Calculated properties

r²SCAN run on hexagonal lanthanum sesquioxide [P-3m1] finished: unit cell volume (5 atoms) = 82.16 Å³, volume per atom = 16.43 Å³
LDA run on stannite copper cadmium germanium sulfide finished: unit-cell volume = 302.2 Å³, number of atoms in the cell = 16
r²SCAN+rVV10 run on Tl2AgCuI4 [I-42m] finished: volume of the conventional unit cell = 509.8 Å³, number of atoms in the cell = 16
PET-OMat-S (machine-learned potential) run on hexagonal Ti2Nb3N5 [P-6m2] finished: unit cell volume (Z = 1) = 106.4 Å³
r²SCAN+rVV10 run on monoclinic Li2CdPuCl8 [P2/m] finished: unit cell volume = 286.9 Å³, number of atoms in the cell = 12
r²SCAN+U run on tetragonal La2Cu2O5 [P42/m] finished: cell volume (18 atoms) = 245.2 Å³
PBE run on orthorhombic In3AlSb4 [Pmm2] finished: volume of the conventional unit cell (8 atoms) = 278.4 Å³
HSE06+D3 run on orthorhombic Mo7TeF48 [Immm] finished: unit cell volume (112 atoms) = 2010 Å³, volume per atom = 17.95 Å³
r²SCAN run on LiCrSe2 [R-3m] finished: conventional cell volume (hexagonal axes) = 222.8 Å³, number of formula units Z = 3
r²SCAN run on B2 ScRu [Pm-3m] finished: unit cell volume (Z = 1) = 32.56 Å³
r²SCAN+D4 run on hexagonal Mn3Sn [P63/mmc] finished: volume of the unit cell = 131.0 Å³, number of atoms in the cell = 8
HSE06 run on stannite CZGeSe finished: unit-cell volume (16 atoms) = 353.8 Å³